Simulation summary

L12 Ag3Au (Pm-3m) / PBEsol / cell volume (Z = 1): 66.89 Å³ / volume per atom: 16.72 Å³